Simulation summary

r2SCAN+rVV10 gives HgAg2RaSb2 [P21/m] a unit cell volume (Z = 2) of 338.8 Å³ and a volume per atom of 28.23 Å³.

PET-OMAD-S (machine-learned potential) gives PdSr2O3 [Immm] a cell volume V of 177.0 Å³ and a number of formula units Z of 2.